1. half-Heusler MgAuSn [F-43m]: r2SCAN compression modulus 80 GPa
2. rhombohedral Ca2Zn12Al5 [R-3m]: r2SCAN compression modulus 78 GPa
3. BaLaCuSe2S [Cmcm]: r2SCAN+rVV10 compression modulus 52 GPa
4. hexagonal La3Rh2PtIn3 [P-62m]: r2SCAN compression modulus 92 GPa